DFT results

crystal  symmetry  functional  remark  energy relative to the composition-weighted average of ZnGa2S2Te2 and ZnGa2Se2Te2 in their P1 forms [meV/atom]
ZnGa2SeSTe2  P1, triclinic  HSE06 hybrid DFT  doubtful: it includes the strain energy of another functional's geometry  0.953